Crystal	Symmetry	System	Theory	Remark	Result	measured
SrBi2SnS6	R3	(0001) surface, ending in Bi over 3 S and, on the other side, ending in Sn over 3 S	r2SCAN+rVV10	-	mean surface energy 0.52 J/m²; mean tensile surface stress averaged over directions 0.2 N/m	-
Ba₂CoO₄	P2₁/c, monoclinic	-	r2SCAN+U and HSE06	-	static dielectric constant 17.1	-
zinc cyanamide (110)/Ag₂ZnSiS₄ (010) stack	-	-	r2SCAN+rVV10	-	work of separation 0.630 J/m²; shortest distance across 2.05 Å; interface dipole 0.294 eV	-
Zr₄GeC₂As	P6̄m2, hexagonal	-	GGA-PBEsol	-	lowest optical phonon at the zone centre (negative if imaginary) 90.78 cm⁻¹; resistivity from phonons at 300 K (in the basal plane) 21.08 μΩ cm; resistivity from phonons at 300 K (along c) 44.21 μΩ cm; electron-phonon coupling constant λ 0.258; electrons' mean free path at 300 K 9.277 nm	-
Lu₆HfO₁₁	Cmc2₁, orthorhombic	-	PBE0	-	calculated band gap 6.13 eV	-
Ba3(BO3)P	P63/mmc	Ba vacancy, site 4f at 1/3 2/3 0.6, in the growth that favours it most	r2SCAN with HSE06 band edges	further charges may be stable	formation energy with Fermi level at valence band top (charge -1) 2.56 eV; formation energy with Fermi level at valence band top (charge -2) 3.10 eV	-
pyrochlore In₂Si₂O₇	-	-	vdW-DF	-	electron effective mass 0.30 m_e	-
Ni15PdZn4	P4/mmm	-	r²SCAN	-	electrons per atom (filled shells, Ni 3d) 8.9; band centre from the Fermi level (filled shells, Ni 3d) -1.91 eV; electrons per atom (filled shells, Pd 4d) 9.3; band centre from the Fermi level (filled shells, Pd 4d) -3.82 eV; electrons per atom (filled shells, Zn 3d) 10; band centre from the Fermi level (filled shells, Zn 3d) -7.30 eV	-
RbMnCl3	Pm-3m	-	r2SCAN+U shifted to the HSE06 gap	-	refractive index at long wavelengths 1.74; electronic permittivity 3.04; refractive index at 589 nm 1.77; Abbe number 37; onset of direct absorption at 1 per μm 5.59 eV; calculated onset above band gap 0.23 eV	RbMnCl3 (P63/mmc): refractive index = 1.712 (at 589 nm, greatest principal value)
Fe₆PdPt₃Ni₄	P1, triclinic	-	r²SCAN	-	magnetic moment 1.60 μB/atom	-
Y₄N₂S₃	Pnnm, orthorhombic	-	r2SCAN with HSE06 band edges	-	p type limit above valence band 0.97 eV; n type limit below conduction band -1.08 eV	-
PrMg12	I4/mmm	-	r²SCAN	-	permittivity at 633 nm (ε1) -26; permittivity at 633 nm (ε2) 25	-
BaCaMg₆La₄	I4/mmm, tetragonal	-	PET-OMat-S (machine-learned potential)	-	bulk modulus 27 GPa	-
YMg11Al	C2/m	-	r²SCAN	-	shear modulus 33.5 GPa; Young's modulus 80.1 GPa; Poisson ratio 0.20; density 2.15 g/cm³; hydrostatic bulk modulus 44.1 GPa; universal anisotropy index 0.11	-
Mg₂ZnO₃	P3̄m1, trigonal	-	r²SCAN	-	field gradient Vzz (Mg) 0.116 ×10²¹ V/m²; field gradient's asymmetry (Mg) 0.00; quadrupole coupling size (Mg) 0.558 MHz; highest NQR line (Mg) 0.167 MHz; field gradient Vzz (Zn) -0.49 ×10²¹ V/m²; field gradient's asymmetry (Zn) 0.00	-
Se₅₁Ge₃₄As₁₅ glass	-	-	r2SCAN+rVV10	a learned potential made the glass; its conductivities tend to be high	Cahill-Pohl minimum thermal conductivity at 300 K 0.32 W/(m K); Cahill-Pohl minimum thermal conductivity at high temperature 0.33 W/(m K); longitudinal speed of sound 2.59 km/s; transverse speed of sound 1.42 km/s	-